Crystal  Theory  Remark  Valence band edge offset [eV]  Conduction band edge offset [eV]
CdS on Ga3InAs4 at +0% strain, anion first, with Ga–Se pairs  Ours   (r2SCAN)  positive if it keeps its carrier in the second material  0.841  0.246